Computed values

crystal  symmetry  method  total spin moment per formula unit [μB]
YbAg5  P6_3mc, hexagonal  r²SCAN  0.00
BaAuSb  P6_3/mmc, hexagonal  r2SCAN+rVV10  0.00